| Formula | Space group | System | Theory | Result |
|---|---|---|---|---|
| orthorhombic MoPtGa | Cmmm | -1% uniaxial strain along [100] | HISS+SOC | density of electronic states g(E) within roughly 0.2 eV on either side of the Fermi level 0.359 states/eV per atom |
| monoclinic Sr2Pt2In (100) surface | C2/c | 19.9 Å film | r²SCAN | density of electronic states g(E) within roughly 0.2 eV on either side of the Fermi level 0.443 states/eV per atom |
| orthorhombic Ga2SbPAs2 | Imm2 | on the lattice of Ga2AlPAs2 | GGA-PBEsol | density of electronic states g(E) within roughly 0.2 eV on either side of the Fermi level 0.433 states/eV per atom |
| rhombohedral IrRu6 | R-3m | - | r²SCAN | density of electronic states g(E) within roughly 0.2 eV on either side of the Fermi level 0.998 states/eV per atom |
| rhombohedral SrGaB2O6 | R-3 | +1% biaxial strain in the (0001) plane, other dimensions held | HSE | density of electronic states g(E) within roughly 0.2 eV on either side of the Fermi level 0.587 states/eV per atom; strain energy per atom 2.241 meV per atom; average in-plane stress (tensile positive) 2.930 GPa |
| monoclinic Ta2Nb7 | C2/m | +2% biaxial strain in the (100) plane, other dimensions held | HSE12s | density of electronic states g(E) within roughly 0.2 eV on either side of the Fermi level 1.259 states/eV per atom; strain energy per atom 17.40 meV per atom; average in-plane stress (tensile positive) 7.348 GPa |
| MAX-phase Zr2InN | - | +1.5% uniaxial strain along [0001] | BEEF-vdW | density of electronic states g(E) within roughly 0.2 eV on either side of the Fermi level 0.418 states/eV per atom; strain energy per atom 1.886 meV per atom; stress along the uniaxial loading direction (positive for tension) 2.466 GPa |
| trigonal RhAgNiAl5 | P3m1 | at 6 GPa | HSE | density of electronic states g(E) within roughly 0.2 eV on either side of the Fermi level 0.167 states/eV per atom |